First-principles data

| Formula | Space group | Theory | Colour CIELAB (L*) | Colour CIELAB (a*) | Colour CIELAB (b*) | Colour CIELAB (C*) |
|---|---|---|---|---|---|---|
| Mn$_{2}$WV | P4/mmm | DFT (r2SCAN) | 75 | 1 | 0.00 | 1 |
| ZrCuTlTe$_{2}$S | Cmcm | r2SCAN+rVV10 | 70 | 0.00 | 2 | 2 |
| ordered In$_{0.5}$Al$_{0.5}$ | P2$_{1}$/m | DFT (r2SCAN) | 97 | 0.00 | -1 | 1 |
| Nb4CS5 | C2/m | DFT (r2SCAN) | 75 | -1 | 5 | 5 |
| Sr2NiCu3Ge4 | P-4m2 | DFT (r2SCAN) | 79 | 1 | 20 | 20 |
| AlCuRhMg$_{3}$Y$_{3}$ | P$\bar{6}$ | DFT (r2SCAN) | 82 | 0.00 | 4 | 4 |
| ZrCuNaTeSe$_{2}$ | Cmcm | DFT (r2SCAN) | 68 | -5 | 2 | 6 |
| Al$_{8}$Pd$_{3}$Sr$_{3}$ | Immm | DFT (r2SCAN) | 79 | 2 | 1 | 3 |
| Ga$_{7}$Ir$_{3}$ | Im$\bar{3}$m | DFT (r2SCAN) | 63 | 7 | -5 | 9 |
| h-zirconium ruthenium phosphide | P$\bar{6}$2m | DFT (r2SCAN) | 78 | -1 | 2 | 2 |
| Cs2InBi2 | C2/m | r2SCAN+rVV10 | 66 | -1 | -3 | 3 |
| Rh2SbAs | Pmc21 | DFT (r2SCAN) | 77 | -2 | 4 | 4 |